DFT results

Q: What does r²SCAN with HSE06 band edges give for InAs(100) covered by ZrSi$_{2}$ (remark: this method failed a lab check: a barrier's change between two contacts on one III–V crystal; this method failed a lab check: a barrier's change between two nitrides or other such compounds on Si or Ge)?
A: The n-type barrier height is -0.584 eV and the p-type barrier height is 0.833 eV.

Task: estimate the DFT-r2SCAN result for trigonal Ba$_{3}$CaPu$_{2}$O$_{9}$ (space group P$\bar{3}$m1).
Answer: valence-band separation E$_{v1}$ − E$_{v2}$ within the VBM spin channel 0.01 eV

Task: estimate the HSE06+D3 result for tetragonal Bi$_{15}$Po$_{2}$O$_{16}$Cl$_{15}$ (space group P4mm).
Answer: E$_{f}$ -1.25 eV/atom

Task: estimate the DFT-HSE06 result for monoclinic C$_{12}$H$_{16}$Cl$_{2}$CuN$_{4}$O$_{4}$ (space group P2$_{1}$/c).
Answer: calculated E$_{gap}$ 4.20 eV

Q: What does r²SCAN+rVV10 give for spinel ZnCo$_{2}$S$_{4}$?
A: The calculated E$_{gap}$ is 0.96 eV.

Task: estimate the DFT-r2SCAN result for tetragonal Sr$_{2}$Ni$_{4}$GaGe$_{3}$ (space group P$\bar{4}$m2).
Answer: Sr-4d N(E$_{F}$) per eV per Sr atom 0.47, Ni-3d N(E$_{F}$) per eV per Ni atom 0.67, Ga-4s N(E$_{F}$) per eV per Ga atom 0.044, Ga-4p N(E$_{F}$) per eV per Ga atom 0.52, Ge-4s N(E$_{F}$) per eV per Ge atom 0.042 and Ge-4p N(E$_{F}$) per eV per Ge atom 0.51

Task: estimate the r²SCAN+U+rVV10 result for trigonal KLiWBr$_{6}$ (space group P$\bar{3}$1c).
Answer: shortest W–Br distance 2.56 Å, shortest Li–Br distance 2.71 Å and shortest K–Br distance 3.20 Å

Q: What does DFT-r2SCAN give for β-LaSc3(BO3)4 (space group R32)?
A: The effective mass of conduction electrons within the a–b plane is 5.0 m0 and the effective mass of electrons along the crystallographic c axis is 8.7 m0.

Q: What does r²SCAN+rVV10 give for Pbam Pb3O4(100) on F-43m AlAs(110)?
A: The ideal work of separation is 1.47 J m-2, the shortest distance across the interface is 1.74 Å and the interface dipole (ID) is -0.07 eV.

Q: What does r²SCAN+rVV10 give for monoclinic K$_{2}$AcPuTe$_{4}$ (space group P2/m)?
A: The Pu-projected spin moment magnitude from a calculation with spin-orbit coupling is 4.81 Bohr magnetons.

Q: What does DFT-r2SCAN give for AlSiP3 (space group Pnma)?
A: The u$_{rms}$(Al) along a at 298 K is 0.074 Å, the b-axis RMS displacement of Al at 298 K is 0.098 Å, the rms displacement of Al along c at 298 K is 0.084 Å, the u$_{rms}$(Si) along a at 298 K is 0.075 Å, the b-axis RMS displacement of Si at 298 K is 0.068 Å and the rms displacement of Si along c at 298 K is 0.077 Å.

Task: estimate the DFT-r2SCAN result for Sr3LaRhO6 (space group R-3c) (at 600 K).
Answer: cubic anharmonic force as a percentage of the harmonic force at classical thermal displacements 21, percentage contribution of four-phonon processes to the scattering of heat-carrying phonons 10 and coherences' conductivity κ$_{C}$ as a percentage of total lattice thermal conductivity 27

Task: estimate the mBJ result for trigonal CaSn$_{2}$S$_{3}$ (space group P$\bar{3}$m1).
Answer: reciprocal of the direction-averaged inverse hole effective mass 0.243 m0

Task: estimate the SevenNet-l3i5 (machine-learned potential) result for rock-salt InN (space group Fm-3m) (+3% uniaxial strain along [110], other dimensions held).
Answer: lowest zone-centre optic mode frequency (negative when imaginary) 200.3 1/cm

Q: What does DFT-PBEsol give for tetragonal RbKS (space group P4$_{2}$/mmc)?
A: The lowest zone-centre optic mode frequency (negative when imaginary) is 60.05 1/cm, the average high-frequency dielectric constant is 3.225, the direction-averaged lattice contribution to the thermal conductivity at room temperature is 1.520 W/m-K, the κ$_{lat}$ ⊥ c at room temperature is 1.602 W/m-K, the κ$_{L}$ along the c axis at room temperature is 1.354 W/m-K and the isotropic average of the lattice thermal conductivity tensor at room temperature in the absence of isotopic disorder is 1.523 W/m-K.

Q: What does r²SCAN+rVV10 give for cubic ZrN(100)/orthorhombic AlGaN$_{2}$(010) [wurtzite (10-10)] (remark: this method failed a lab check: work of separation)?
A: The ideal work of separation is 1.85 J m-2.